Calculated properties

## D022 WNi$_3$
r²SCAN results
unit cell volume: 92.72 Å³
number of atoms in the cell: 8
volume per atom: 11.59 Å³

## Nb4V2CN in P-3m1
r²SCAN results
cell volume V (Z = 1): 114.6 Å³
volume per atom: 14.32 Å³

## HfTi$_2$V$_6$Mn$_3$ in Immm
HSE06 results
volume of the unit cell (Z = 2): 323.7 Å³

## Zn$_2$SnGeO$_6$ in R3
LDA results
unit cell volume (hexagonal axes): 307.3 Å³
number of atoms in the cell: 30